| crystal | space group | theory | remark | result |
|---|---|---|---|---|
| orthorhombic MoI₂ (molybdenum diiodide) | Cmce | revTPSS | it relaxed far from the starting structure | unit cell volume (Z = 24) 2842 Å³ |
| tetragonal GaN (gallium nitride) | P4₂/mnm | HSE06 hybrid DFT | - | unit cell volume (8 atoms) 95.18 Å³ |
| trigonal Mg₅CrAs₄ | P3m1 | r2SCAN+rVV10 | - | conventional cell volume (Z = 8) 1615 Å³ |
| orthorhombic LiBeB₄N₅ | Cmcm | r2SCAN+rVV10 | - | unit cell volume (Z = 4) 396.9 Å³; volume per atom 9.020 Å³ |
| trigonal Li₂CeCl₆ | P3̄1m | r2SCAN+rVV10 | - | cell volume 215.1 Å³; number of atoms in the cell 9 |
| monoclinic BaAgScSeS₂ | P2₁/m | r2SCAN meta-GGA | - | volume of the unit cell 288.1 Å³; number of atoms in the cell 12; volume per atom 24.01 Å³ |
| monoclinic Ag₂ZnSnSTe₃ | Cm | optB88-vdW | - | unit-cell volume (16 atoms) 496.7 Å³ |
| orthorhombic Ni₂Th₃N₅ | Immm | r2SCAN meta-GGA | - | volume of the conventional unit cell (Z = 2) 272.0 Å³ |
| TiMo2Si2C5 | P3m1 | HSE06 hybrid DFT | - | cell volume (Z = 1) 116.6 Å³; volume per atom 11.66 Å³ |
| CuCNSe | P63mc | SevenNet-0 (machine-learned potential) | - | volume of the conventional unit cell (Z = 2) 158.8 Å³ |
| orthorhombic Ag₃GaAl₂ | Pmmn | DFT (PBEsol) | - | unit cell volume 194.7 Å³; number of formula units Z 2 |
| hexagonal SrPd₃B₂ | P6/mmm | r2SCAN meta-GGA | - | unit cell volume 86.40 Å³; number of formula units Z 1 |
| tetragonal Hf₂Sb | I4/mmm | DFT (PBEsol) | - | unit cell volume 512.4 Å³; number of atoms in the cell 24 |
| LuSb2O4Cl | P4/mmm | DFT (PBEsol) | - | unit cell volume 119.5 Å³; number of atoms in the cell 8 |
| tetragonal AuInSn | I4mm | DFT (PBE) | - | unit cell volume 142.8 Å³; number of formula units Z 2 |
| orthorhombic bismuth metasilicate | Cmc2₁ | r2SCAN+rVV10 | - | unit cell volume 438.4 Å³; number of atoms in the cell 32 |
| tetragonal Mn₂STe | I4̄2d | r2SCAN+rVV10 | not the ground state | volume of the conventional unit cell 425.7 Å³; number of formula units Z 4 |
| orthorhombic ordered Nb₂Te₀.₅S₀.₅ | Imma | r2SCAN+D3(BJ) | - | unit cell volume 485.5 Å³; number of atoms in the cell 24 |
| tetragonal Nb₃CN₂ | I4/mmm | DFT (PBEsol) | - | unit cell volume 128.3 Å³; number of formula units Z 2 |
| monoclinic ordered W₀.₅Mo₀.₅O₃ | P2₁ | WC | - | unit-cell volume (16 atoms) 217.9 Å³ |
| RbCeTe2 | R-3m | DFT (PBE) | - | cell volume (hexagonal axes, Z = 3) 492.1 Å³ |
| rhombohedral indium monoselenide | - | PET-OMAD-S+D3(BJ) (machine-learned potential) | - | volume of the conventional unit cell (hexagonal axes) 327.6 Å³; number of formula units Z 6 |
| K5Ag2Se2Cl3 | I4/mmm | rev-vdW-DF2 | - | conventional cell volume (Z = 2) 686.2 Å³ |
| monoclinic Tl₂HgF₈ | Cm | DFT (PBEsol) | - | volume of the unit cell 284.9 Å³; number of formula units Z 2 |
| cubic V₆SiAs | Pm3̄ | r2SCAN meta-GGA | - | volume of the unit cell (Z = 1) 103.7 Å³ |
| Mg5SSe4 | Immm | HSE06 hybrid DFT | - | volume of the conventional unit cell (20 atoms) 394.5 Å³ |
| monoclinic SrMg₃Ga | P2₁/m | r2SCAN meta-GGA | - | unit-cell volume 263.4 Å³; number of atoms in the cell 10; volume per atom 26.34 Å³ |
| monoclinic Ga₅AlN₆ | Cm | GFN1-xTB (tight binding) | - | volume of the unit cell 308.4 Å³; number of formula units Z 2 |
| tetragonal NbNi₅Ga₄ | P4/mmm | r2SCAN meta-GGA | - | cell volume 123.3 Å³; number of formula units Z 1 |
| As4Te3SeCl4 | P1 | rVV10 | - | volume of the unit cell 329.0 Å³; number of atoms in the cell 12 |
| CsGeH3 | R3m | DFT (PBEsol) | - | unit cell volume (hexagonal axes) 273.9 Å³; number of atoms in the cell 15 |
| Pb2TiZrO6 | P4/mmm | SevenNet-l3i5 (machine-learned potential) | - | unit cell volume 137.0 Å³; number of formula units Z 1 |